DFT results

| Crystal | Space group | Case | Theory | Result |
|---|---|---|---|---|
| La$_4$Sb$_2$PS | P2/m | - | r2SCAN+rVV10 | average Bader charge of La 1.62 e; average Bader charge of Sb -1.60 e; average Bader charge of P -1.80 e; average Bader charge of S -1.47 e |
| Pt-Cu-Zn compound PtCu$_2$Zn | P4/mmm | - | r²SCAN | real part of the relative permittivity at 633 nm -13; absorptive part ε$_2$ of the complex permittivity for 633 nm light 20 |
| C12H10N2 | Pc | - | r2SCAN+rVV10 shifted to the HSE06 gap | computed absorption onset energy minus bandgap 0.12 eV; optical absorption edge at 10 μm⁻¹ (direct transitions only) 3.31 eV; optical absorption coefficient for vertical transitions at a wavelength of 589 nm 0.00 per μm; maximum theoretical PV efficiency for a 0.5-micrometer-thick absorber (direct absorption only) 2.3 % |
| Be-Os-Pb compound BeOsPb | I4mm | - | PET-OMat-S (machine-learned potential) | lowest optical-branch frequency at the BZ center (negative for an imaginary mode) 61.04 cm⁻¹ |
| Ta2MoW3 | Cmmm | - | MACE-MPA-0 (machine-learned potential) | lowest optical-branch frequency at the BZ center (negative for an imaginary mode) 59.22 cm⁻¹ |
| C$_{14}$H$_{12}$InN$_5$O$_8$ | Aea2 | - | r2SCAN+rVV10 shifted to the HSE06 gap | refractive index along the a axis at 589 nm 1.70; real part of the refractive index for E ∥ b at 589 nm 1.73; c-axis refractive index at 589 nm 1.73 |
| Ta-Rh-Pt compound Ta$_2$Rh$_5$Pt | Pbam | - | r²SCAN | wavelength of the dip in reflectivity 720 nm; reflectivity at the dip wavelength 52 % |
| ordered MgTe$_{0.25}$Se$_{0.75}$ | R3m | Br-on-Se substitution, 3a (0, 0, 0.55) | r2SCAN+rVV10 with HSE06 band edges | transition level ε(1+/0) measured from the VBM 2.39 eV; transition level ε(1+/0) measured down from the CBM 0.06 eV |